DFT results

At the r2SCAN level, NaLi₂H₃ in No. 164 shows a volume of the unit cell (Z = 1) of 59.70 Å³ and a volume per atom of 9.950 Å³.

At the r2SCAN+U level, Pb2TiTcO6 in Pc shows a volume of the unit cell (Z = 2) of 251.2 Å³.